Calculated properties

formula  symmetry  case  functional  PBEsol phonon thermal conductivity in the c direction at 300 K from the Boltzmann transport equation [W/m·K]
AgAlTe2  I-42d  temperature: 300  DFT (PBEsol)  2.04